Calculated properties

When rhombohedral Sr4CoO6 (space group R-3c) is calculated with r2SCAN+U, the K/G is 1.73, the longitudinal wave velocity is 5.80 km/s, the transverse sound velocity is 3.31 km/s, the average sound velocity is 3.68 km/s, the Debye temperature θD is 452 K and the minimum lattice thermal conductivity is 1.2 W/m-K.
When tetragonal VMn4Ga3 (space group P4/mmm) is calculated with DFT (r2SCAN) (remark: metallic, and in good metals electrons carry most of the heat), the K/G is 2.00, the longitudinal wave velocity is 4.71 km/s, the transverse sound velocity is 2.58 km/s, the average sound velocity is 2.88 km/s, the Debye temperature θD is 354 K and the minimum lattice thermal conductivity is 0.94 W/m-K.